DFT-PBEsol predicts that CoCuAl₃ (R3m, #160) has a volume of the conventional unit cell (hexagonal axes) of 204.0 Å³, a number of atoms in the cell of 15 and a volume per atom of 13.60 Å³.
HISS predicts that TaNiGe₂ (P4/mmm, #123) has a unit cell volume (Z = 1) of 57.17 Å³.